{"compound": "hexagonal ZrMnC", "space_group": "P-62m, #189", "method": "r2SCAN", "nearest neighbours (Mn–C) [Å]": 2.23, "nearest neighbours (Zr–C) [Å]": 2.50}
{"compound": "tetragonal magnesium germanium diphosphide", "space_group": "I-42d, #122", "system": "Sb_Ge center", "method": "DD-RSH-CAM", "transition level above valence band (+1/0) [eV]": 1.91, "transition level below conduction band (+1/0) [eV]": 0.32, "transition level above valence band (0/-1) [eV]": 2.04, "transition level below conduction band (0/-1) [eV]": 0.19}
{"compound": "cubic HfFeNi4", "space_group": "F-43m, #216", "method": "r²SCAN + spin-orbit coupling", "orbital moments (spins along a, Hf) [μB]": -0.014, "orbital moments (spins along a, Fe) [μB]": 0.077, "orbital moments (spins along a, Ni) [μB]": 0.027}
{"compound": "monoclinic ordered BSi1.5Ge0.5P", "space_group": "C2, #5", "method": "PBEsol", "hole mass (harmonic mean over directions) [m_e]": 0.276, "shear modulus (Hill average) [GPa]": 92.14, "Young's modulus (Hill average) [GPa]": 219.8, "highest zone-centre vibration of the computed cell [cm⁻¹]": 758.7, "energy of mixing from BSi2P and BGe2P in the I-42d structure [meV/atom]": 1.494, "Poisson's ratio (Hill average)": 0.193}
{"compound": "tetragonal La5RhS4", "space_group": "I4/mmm, #139", "method": "r²SCAN+rVV10", "bulk modulus [GPa]": 83}
{"compound": "tetragonal AgAl3As2Te2", "space_group": "P-4m2, #115", "system": "Te_Al center, 2f site at (0.5, 0.5, 0.28)", "method": "r²SCAN+rVV10 with HSE06 band edges", "unpaired electrons (charge +1)": 0.00, "unpaired electrons (charge 0)": 1, "unpaired electrons (charge -1)": 0.00, "unpaired electrons (charge -2)": 1}
{"compound": "tetragonal ordered Hg0.5Zn0.5S(100) slab", "space_group": "P-4m2, #115", "system": "terminated by ZnS over HgS, from the bulk band edges", "method": "r2SCAN", "surface ionization energy [eV]": 5.77}
{"compound": "orthorhombic Li4Ti2O5(100) slab", "space_group": "Cmmm, #65", "method": "r2SCAN", "work function [eV]": 1.60}
{"compound": "monoclinic SrCa3IrO6(11-1) slab", "space_group": "C2, #5", "system": "terminated by Ca2O over O, from the bulk band edges", "method": "HSE06", "surface electron affinity [eV]": 2.43}
{"compound": "Ca2BiMnO6", "space_group": "P21/m", "method": "r²SCAN+U", "mean Bader charge (Ca) [e]": 1.61, "mean Bader charge (Bi) [e]": 2.57, "mean Bader charge (Mn) [e]": 1.84, "mean Bader charge (O) [e]": -1.27}
{"compound": "HfH2 (101)/KInTe2 (100) junction", "method": "r²SCAN+rVV10", "shortest distance across [Å]": 2.58, "interface dipole [eV]": -0.16}
{"compound": "V5Ge", "space_group": "Cmmm", "system": "+0.75% biaxial strain in the (100) plane", "method": "r2SCAN", "lattice constant a [Å]": 4.100, "lattice constant b [Å]": 12.41, "lattice constant c [Å]": 3.170, "density [g/cm³]": 6.739, "mean distance to the nearest neighbour [Å]": 2.570, "shortest distance from V to its first shell of neighbours [Å]": 2.547}